Simulation summary

Formula, Space group, System, Method, Result
SrSn2, No. 166, -, DFT (r2SCAN), product of resistivity and electron mean free path along the least favourable axis 136 ×10⁻¹⁶ Ω m²
(10-110)-oriented MgTiN2 surface, No. 166, "top layer N, then MgTi", DFT (r2SCAN), directionally averaged tensile surface stress -0.7 N/m